Simulation summary

1. cubic calcium boride CaB6 (space group Pm-3m): hybrid DFT (HSE06) total spin moment 0.00 μB per formula unit
2. triclinic MnGa2SeS3 (space group P1): DFT (r2SCAN) magnetic moment 0.00 μB/formula unit
3. orthorhombic TbAsS (space group Pnma): DFT (r2SCAN) (remark: 4f moments left out) total spin moment per formula unit 0.00 μB
4. monoclinic lithium manganese telluride Li2Mn3Te4 (space group Cm): SCAN (remark: another spin order may be lower) net moment per formula unit 15.00 μB
5. Pd5Mn2Sb (space group I4/mmm): hybrid DFT (HSE06) net magnetic moment per f.u. 0.00 μB
6. Fe8Si (space group I4/mmm): DFT (PBEsol) (remark: doubtful) total magnetic moment 1.56 μB per formula unit
7. cubic calcium indium selenide CaInSe2 (space group Fd-3m): r2SCAN+rVV10 (remark: the magnetic order is undecided) net magnetic moment per f.u. 0.5 μB
8. cubic Cs2SiF6 (space group Fm-3m): DFT (PBE) total spin moment 0.00 μB per formula unit
9. Ba2CaCoV2F14 (space group C2/c): r2SCAN+U magnetic moment per formula unit 0.00 μB
10. orthorhombic HgGaGeI (space group Pmma): HSE06+D3 magnetic moment 0.00 μB per formula unit
11. KAcS2 (space group P4/mmm): r2SCAN+rVV10 net magnetic moment 0.00 μB per formula unit
12. hexagonal lithium aluminum silicide LiAlSi (space group P-6m2): DFT (r2SCAN) total spin moment 0.00 μB per formula unit
13. monoclinic copper scandium titanium oxide CuScTi10O22 (space group C2/m): r2SCAN+U net magnetic moment 0.00 μB/formula unit
14. orthorhombic titanium niobium vanadium oxide Ti2NbVO8 (space group C222): DFT (PBEsol) (remark: another spin order may be lower) net moment per formula unit 1.95 μB
15. tetragonal titanium copper silicide TiCu2Si2 (space group I4/mmm): DFT (r2SCAN) magnetic moment 0.00 μB/formula unit
16. post-perovskite CaSnO3: DFT (r2SCAN) total magnetic moment 0.00 μB per formula unit
17. orthorhombic NdTa2O5N (space group Pnma): hybrid DFT (HSE06) (remark: 4f moments left out) magnetic moment per formula unit 0.00 μB
18. FeZn2 (space group Cmcm): r2SCAN+rVV10 magnetic moment 2.54 μB/formula unit
19. VGe2I6 (space group C2/m): hybrid DFT (HSE06) total magnetic moment 3.00 μB per formula unit
20. tetragonal Y3HfPt4PbBi3 (space group P-4m2): DFT (r2SCAN) total magnetic moment per formula unit 0.00 μB
21. tetragonal lanthanum chromium aluminum oxide La2CrAlO6 (space group P4/mmm): DFT (LDA) (remark: not the ground state) magnetic moment per formula unit 3.0 μB
22. cubic AgCo4Sn intermetallic (space group F-43m): TM (remark: another spin order may be lower) total magnetic moment 6.47 μB per formula unit
23. monoclinic Ag2CdSiSe2S2 (space group Pc): DFT (r2SCAN) net magnetic moment 0.00 μB/formula unit
24. cinnabar (HgS) (space group P3_221): r2SCAN+rVV10 magnetic moment 0.00 μB per formula unit